Calculated properties

EuHgSnS4 in Ama2 by r²SCAN+rVV10 -> sizes of spin moments (with spin-orbit coupling, Eu) 6.77 μB
CsMn2GeI8 in C2/m by r²SCAN+U+rVV10 -> sizes of spin moments (with spin-orbit coupling, Mn) 4.46 μB, net spin moment (with spin-orbit coupling) 9.09 μB per formula unit